First-principles data

[LDA] PbZrBa₂O₆ in Fm3̄m: unit cell volume = 588.7 Å³, number of atoms in the cell = 40
[SevenNet-0 (machine-learned potential)] GaNiFeMn in F4̄3m: unit cell volume = 192.2 Å³, number of formula units Z = 4, volume per atom = 12.01 Å³